Calculated properties

With mBEEF, we obtain for CsRbCaCl₂Br₂ (I4mm, #107) an average electron effective mass of 0.45 m₀.